## Ga1 Ta4 Te8 [F-43m, no. 216]
r²SCAN+rVV10 results
cohesive energy: 4.75 eV/atom
formation energy with spin-orbit coupling: -0.410 eV/atom

## Br7 Li1 [P-1, no. 2]
r²SCAN+rVV10 results
cohesive energy: 1.90 eV/atom
density: 3.86 g/cm³